Calculations on tetragonal Pt$_2$CdZn (P4/mmm, no. 123) with r²SCAN yield a cell volume of 62.20 Å³ and a number of formula units Z of 1.

Calculations on Pt3Ni3P2 (P-4m2) with PBEsol yield a unit cell volume of 101.3 Å³ and a number of formula units Z of 1.

Calculations on Cu6AlSn (P-6m2) with PBEsol yield a cell volume V of 104.0 Å³ and a number of atoms in the cell of 8.

With r²SCAN, we obtain for cubic Co$_3$NiRu$_4$ (Im$\bar{3}$m, no. 229) a volume of the conventional unit cell (16 atoms) of 202.9 Å³.